Computed values

With HSE06, we obtain for Ir2TaV [P4/mmm] (SL with (m, n) = (1, 1)) a density of states within about 0.4 eV of the Fermi level of 0.595 states/eV per atom.